{"formula": "AlTi2Sc", "sg": "Cmcm", "xc": "DFT (r2SCAN)", "paramagnetic Curie–Weiss temperature [K]": -231, "spin-wave bandwidth [meV]": 280, "highest magnon speed [km s⁻¹]": 85, "lowest spin-wave speed c_min [km s⁻¹]": 36}
{"formula": "RuCu2Te3", "sg": "Pm", "xc": "r2SCAN+rVV10", "average volume per atom [Å^3/atom]": 21}
{"formula": "InAl2As3", "sg": "Cc", "xc": "r2SCAN+rVV10", "specific heat at constant volume at 298 K [J/(g K)]": 0.343}
{"formula": "As8S3", "sg": "R-3m", "xc": "r2SCAN+D4", "average volume per atom [Å^3/atom]": 22}
{"formula": "LuLiP2S6", "sg": "C2/c", "xc": "r2SCAN + spin-orbit coupling", "r²SCAN energy gap with spin-orbit interaction [eV]": 3.16}
{"formula": "ordered As2Se1.5Te1.5", "sg": "Cm", "case": "(100)-plane biaxial strain: -2%", "xc": "PET-OMAD-S+D3(BJ) (machine-learned potential)", "wavenumber of the lowest-lying optical phonon at the Brillouin zone centre (negative if imaginary) [cm^-1]": 46.30}
{"formula": "tricalcium diantimonide", "sg": "P-3m1", "xc": "r2SCAN+rVV10 and r2SCAN", "strongest IR peak position [cm^-1]": 192, "intensity of the strongest IR band [km/mol]": 505, "IR intensity summed over all modes [km/mol]": 1384, "highest polar longitudinal optical phonon frequency [cm^-1]": 224}
{"formula": "ramanite-(Rb) (RbB5O6(OH)4·2H2O)", "xc": "r2SCAN+rVV10 and r2SCAN", "electron Fröhlich coupling constant": 3.46, "e⁻ polaron binding energy [meV]": 189, "electron effective mass including polaronic renormalisation [mₑ]": 1.3, "dimensionless Fröhlich hole–phonon coupling constant": 14.4, "⟨ħω_LO⟩ [meV]": 52}